Calculated properties

Calculations on Ti4AlC2N3 (space group R3m) with PET-OMat-S (machine-learned potential) yield a cell volume V (hexagonal axes) of 289.7 Å³, a number of atoms in the cell of 30 and a volume per atom of 9.655 Å³.

With r2SCAN meta-GGA, we obtain for CuInTiTe3 (copper indium titanium telluride) (space group P2_1/m) a cell volume V of 323.4 Å³ and a number of atoms in the cell of 12.

With MACE-MPA-0 (a learned potential that was trained on PBE), at its own relaxed structure and not DFT's, we obtain for alpha-yttrium trialuminide a cell volume V (Z = 2) of 156.1 Å³.

With HSE06 hybrid DFT, we obtain for MoPt3 (space group P63/mmc) a cell volume V of 120.4 Å³ and a number of atoms in the cell of 8.

With r2SCAN+rVV10, we obtain for MgZnSnSb2Te (space group P3m1) a cell volume V of 191.9 Å³ and a number of formula units Z of 1.

Calculations on CuGe (copper germanide) (space group P6_3/mmc) with r2SCAN+rVV10 yield a cell volume V of 60.28 Å³ and a number of formula units Z of 2.

With r2SCAN+rVV10, we obtain for ZrSnO3 (zirconium tin oxide) (space group R-3) a cell volume V (hexagonal axes) of 516.9 Å³ and a number of atoms in the cell of 30.

With DFT (PBEsol), we obtain for Na2Zn2O3 (sodium zinc oxide) (space group P2_1/c) a cell volume V of 178.7 Å³, a number of formula units Z of 2 and a volume per atom of 12.77 Å³.